{"formula": "BeLi₂Br₄", "sg": "I4̄2m", "xc": "M06-SX", "conventional cell volume (14 atoms) [Å³]": 358.3}
{"formula": "LaZn2GeSb", "sg": "P4/nmm", "xc": "PET-OMat-S (machine-learned potential)", "conventional cell volume (Z = 2) [Å³]": 230.9, "volume per atom [Å³]": 23.09}
{"formula": "In2AlBi3", "sg": "P3m1", "xc": "PBE", "conventional cell volume [Å³]": 228.7, "number of formula units Z": 1}
{"formula": "Ta₃V₃Sn₂", "sg": "Pmm2", "xc": "r2SCAN", "conventional cell volume [Å³]": 136.6, "number of formula units Z": 1, "volume per atom [Å³]": 17.08}
{"formula": "AlGaNb₂O₈", "sg": "Cm", "xc": "r2SCAN", "conventional cell volume [Å³]": 290.9, "number of atoms in the cell": 24, "volume per atom [Å³]": 12.12}
{"formula": "NiTi₂", "sg": "Fm3̄m", "xc": "r2SCAN", "conventional cell volume (Z = 4) [Å³]": 196.9}
{"formula": "CsVOCl₄", "sg": "C2", "xc": "N12-SX", "conventional cell volume [Å³]": 397.4, "number of formula units Z": 2, "volume per atom [Å³]": 28.39}
{"formula": "RbCaAs", "sg": "P4/nmm", "xc": "r2SCAN+rVV10", "conventional cell volume (6 atoms) [Å³]": 206.3}
{"formula": "La₃Au₉In₂", "sg": "Immm", "xc": "r2SCAN", "conventional cell volume (Z = 2) [Å³]": 629.4}
{"formula": "YInAl₂N₄", "sg": "C2/m", "xc": "LDA", "conventional cell volume (16 atoms) [Å³]": 170.7}
{"formula": "AlB2-type TaB2", "sg": "P6/mmm", "xc": "r2SCANh", "conventional cell volume [Å³]": 27.18, "number of formula units Z": 1}
{"formula": "Y₃RuAu₂", "sg": "P4/mmm", "xc": "PBEsol", "conventional cell volume (6 atoms) [Å³]": 126.8}
{"formula": "Sc₂Ru₃Ni₃C₂", "sg": "P4̄m2", "xc": "r2SCAN", "conventional cell volume [Å³]": 123.7, "number of formula units Z": 1}
{"formula": "Y5TaWO12", "sg": "P-1", "xc": "r2SCAN", "conventional cell volume (38 atoms) [Å³]": 508.4}
{"formula": "Ag₂MgGeTe₄", "sg": "I4̄", "xc": "HSE06", "conventional cell volume (16 atoms) [Å³]": 513.5}
{"formula": "CuGaGeP₃", "sg": "P2₁/c", "xc": "r2SCAN+rVV10", "conventional cell volume (Z = 4) [Å³]": 454.8}
{"formula": "rock salt CsCl", "xc": "MACE-MPA-0 (machine-learned potential)", "conventional cell volume (8 atoms) [Å³]": 349.7}
{"formula": "Ti₅Mo₃", "sg": "Pmm2", "xc": "r2SCAN", "conventional cell volume [Å³]": 130.8, "number of atoms in the cell": 8}
{"formula": "α-MgH2", "sg": "P42/mnm", "xc": "vdW-DF", "conventional cell volume [Å³]": 63.24, "number of atoms in the cell": 6}
{"formula": "HfIrCuSn", "sg": "I4̄m2", "xc": "PET-OMAD-S (machine-learned potential)", "conventional cell volume (8 atoms) [Å³]": 131.7}
{"formula": "In₂GaAlO₆", "sg": "R3", "xc": "PBE", "conventional cell volume (hexagonal axes) [Å³]": 331.6, "number of formula units Z": 3}
{"formula": "LiYbAs", "sg": "P6₃/mmc", "xc": "PBE", "conventional cell volume [Å³]": 119.9, "number of formula units Z": 2, "volume per atom [Å³]": 19.99}
{"formula": "Hf3Ir2Cu", "sg": "P4/mmm", "xc": "SevenNet-l3i5 (machine-learned potential)", "remark": "doubtful: it relaxed to a cell whose proportions differ from the given one's by over 8%", "conventional cell volume [Å³]": 104.3, "number of atoms in the cell": 6, "volume per atom [Å³]": 17.38}
{"formula": "YHfTaO6", "sg": "P-31c", "xc": "PBE0", "conventional cell volume (18 atoms) [Å³]": 235.5}
{"formula": "In2Au4BiSb", "sg": "Pmm2", "xc": "r2SCAN", "conventional cell volume (Z = 1) [Å³]": 189.0}
{"formula": "Cu₃Al", "sg": "Pmmn", "xc": "PBEsol", "conventional cell volume [Å³]": 95.84, "number of formula units Z": 2}
{"formula": "LiRhCu₂", "sg": "Cmmm", "xc": "r2SCAN", "conventional cell volume [Å³]": 98.24, "number of formula units Z": 2}
{"formula": "In₆P₃As₂Sb", "sg": "P1", "xc": "r2SCAN", "conventional cell volume [Å³]": 337.1, "number of atoms in the cell": 12, "volume per atom [Å³]": 28.09}
{"formula": "PbSnO₃", "sg": "Amm2", "xc": "PBE", "conventional cell volume (Z = 2) [Å³]": 142.9, "volume per atom [Å³]": 14.29}
{"formula": "Rh₂ZnAuBi₈", "sg": "I4/mmm", "xc": "PET-OMat-S (machine-learned potential)", "conventional cell volume (24 atoms) [Å³]": 657.9}
{"formula": "LaBiRu₂O₆", "sg": "P4/mmm", "xc": "PBEsol", "conventional cell volume [Å³]": 121.3, "number of atoms in the cell": 10}
{"formula": "Cs2PoBrCl5", "sg": "I4mm", "xc": "LDA", "conventional cell volume [Å³]": 545.2, "number of atoms in the cell": 18}